First-principles data

KNaLiAlH₆ in No. 216 / DFT-PBEsol (remark: doubtful: the cell and its end members may not have kept one structure) / energy of mixing from K2LiAlH6 and Na2LiAlH6 in the Fm-3m structure 5.300 meV/atom